Calculated properties

Within r²SCAN+rVV10, Ag1 Ba2 Cl1 O2 in R-3m is found to have an atomic volume of 25.6 Å3/atom. Within r2SCAN meta-GGA, FeRu4Zn2Ge in P4/mmm is found to have a calculated band gap E_g of 0.00 eV. Within r²SCAN+rVV10, a (110) slab of ordered BeGe0.5Si0.5N2 in I-4 is found to have a surface energy γ of 2.76 J m⁻². Ca1 O2 Zn1 in Pnma was studied in PBEsol+D3(BJ), where its effective mass of electrons equals 0.34 mₑ. Rh3 Ti2 Zr1 in P4/mmm was studied in r2SCAN meta-GGA, where its 4d-projected electron count per Zr site in the occupied bands equals 3.0, its zirconium 4d band centre (filled states only, Fermi level at zero) equals -2.14 eV, its 3d-projected electron count per Ti site in the occupied bands equals 2.7, its titanium 3d band centre (filled states only, Fermi level at zero) equals -3.03 eV, its 4d-projected electron count per Rh site in the occupied bands equals 8.3 and its rhodium 4d band centre (filled states only, Fermi level at zero) equals -3.44 eV. Within r2SCAN meta-GGA, B4 Ta3 Zr1 in Pmm2 is found to have a smallest boron–boron separation d_min of 1.86 angstrom, a d_NN(Ta–B) of 2.39 angstrom and a d_NN(Zr–B) of 2.48 angstrom. SrRh6SiAs3 in P-6m2 was studied in r2SCAN meta-GGA, where its average imaginary part of the interband relative permittivity (800–2500 nm) equals 27. Within r2SCAN meta-GGA, Co2 Fe1 Mn1 in P4/mmm is found to have an average vacancy-set energy of 2.30 eV.